Simulation summary

| compound | method | remark | S_vib at T = 300 K [k_B per atom] | zero-point energy (ZPE) [meV/atom] |
|---|---|---|---|---|
| iron-boron amorphous alloy (71 at.% Fe and 29 at.% B) | DFT-r2SCAN | a learned potential made the glass | 2.71 | 55.1 |
| a-Si-Al-Li-O (cation ratio Si:Al:Li = 62:26:12) | r2SCAN+rVV10 | a learned potential made the glass | 1.72 | 98.9 |
| a-Ta-Zr-O (cation ratio Ta:Zr = 71:29) | r2SCAN+rVV10 | a learned potential made the glass | 2.41 | 70.8 |
| amorphous Zr86Hf14 oxide | r2SCAN+rVV10 | a learned potential made the glass | 2.26 | 68.2 |
| a-IZO (In:Zn = 64:36) | r2SCAN+rVV10 | a learned potential made the glass | 2.78 | 58.4 |
| cobalt-boron amorphous alloy (68 at.% Co and 32 at.% B) | DFT-r2SCAN | a learned potential made the glass | 2.67 | 56.9 |
| amorphous germanium-arsenic-tellurium (34 at.% Ge, 32 at.% As and 34 at.% Te) | r2SCAN+rVV10 | a learned potential made the glass | 5.05 | 24.8 |
| a-SiB₅.₆C₁₃.₄ (ρ = 2.778 g/cm³) | r2SCAN+rVV10 | a learned potential made the glass | 0.722 | 145 |